Calculated properties

europous bromide [P4/n], at 300 kelvin; r2SCAN+rVV10; cutoff frequency for 50% of the phonon heat transport in 100 nm grains 25 1/cm; cutoff frequency for 90% of the phonon heat transport in 100 nm grains 112 1/cm